First-principles data

Q: What does r2SCAN give for HfSe₂ (space group P4₂/nmc)?
A: The conventional cell volume is 142.6 Å³, the number of atoms in the cell is 6 and the volume per atom is 23.77 Å³.

Task: estimate the PBEsol result for MgZn₃SeTe₂S (space group Pm).
Answer: cell volume V 202.3 Å³, number of atoms in the cell 8 and volume per atom 25.29 Å³